compound	symmetry	method	result
BSeF	R3m	r²SCAN+rVV10	average Bader volume of B 4.7 Å³; average Bader volume of Se 26.1 Å³; average Bader volume of F 16.7 Å³
Mg2TeSe	R3m	r²SCAN+rVV10	average Bader volume of Mg 7.2 Å³; average Bader volume of Te 55.5 Å³; average Bader volume of Se 48.4 Å³